Computed values

[r2SCAN, harmonic, at constant volume] hexagonal RbSn3 (space group P63/mmc): r2SCAN harmonic phonon heat capacity at 298 K = 98.4 J/(mol K)
[r2SCAN, harmonic, at constant volume] ScSbO4 (space group Cmmm): r2SCAN harmonic phonon heat capacity at 298 K = 109.2 J/(mol K)
[r2SCAN, harmonic, at constant volume] monoclinic Ca2Al5F19 (space group C2/m): r2SCAN harmonic phonon heat capacity at 298 K = 499 J/(mol K)
[r2SCAN, harmonic, at constant volume] tetragonal ScAgIn2 (space group P4/mmm): r2SCAN harmonic phonon heat capacity at 298 K = 96.8 J/(mol K)
[r2SCAN+rVV10, harmonic, at constant volume] tetragonal Ba3Ta2O7 (space group I4/mmm): r2SCAN harmonic phonon heat capacity at 298 K = 248 J/(mol K)
[r2SCAN, harmonic, at constant volume] monoclinic NbMo3Co4Si4 (space group Cm): r2SCAN harmonic phonon heat capacity at 298 K = 259 J/(mol K)
[r2SCAN+rVV10, harmonic, at constant volume] cubic Ge10Se3 (space group Im-3): r2SCAN harmonic phonon heat capacity at 298 K = 302 J/(mol K)
[r2SCAN, harmonic, at constant volume] orthorhombic Zn2CoMn9N12 (space group Fmmm): r2SCAN harmonic phonon heat capacity at 298 K = 482 J/(mol K)
[r2SCAN, harmonic, at constant volume] hexagonal tantalum hemicarbide (Ta2C) (space group P63mc): r2SCAN harmonic phonon heat capacity at 298 K = 59.4 J/(mol K); vs experiment: Ta2C (hexagonal, P-3m1): heat capacity 60.9 J/(mol K) (298 K)
[r2SCAN+rVV10, harmonic, at constant volume] hexagonal vanadium disulfide (VS2) (space group P63/mmc) (remark: relaxed again to a volume 9% larger than its try's): r2SCAN harmonic phonon heat capacity at 298 K = 63.9 J/(mol K)
[r2SCAN, harmonic, at constant volume] monoclinic Rb2InGe4As7 (space group Cm): r2SCAN harmonic phonon heat capacity at 298 K = 332 J/(mol K)
[r2SCAN, harmonic, at constant volume] Sc2Ir3Al9 (space group C2/c): r2SCAN harmonic phonon heat capacity at 298 K = 307 J/(mol K)
[r2SCAN, harmonic, at constant volume] Li4UO5 (space group I4/m): r2SCAN harmonic phonon heat capacity at 298 K = 197 J/(mol K)
[r2SCAN, harmonic, at constant volume] cubic Zr3Pt (space group Pm-3n): r2SCAN harmonic phonon heat capacity at 298 K = 96.4 J/(mol K)
[r2SCAN, harmonic, at constant volume] ZrGe (space group Pnma): r2SCAN harmonic phonon heat capacity at 298 K = 46.8 J/(mol K)
[r2SCAN, harmonic, at constant volume] hexagonal MnPdAs (space group P-62m): r2SCAN harmonic phonon heat capacity at 298 K = 72.0 J/(mol K)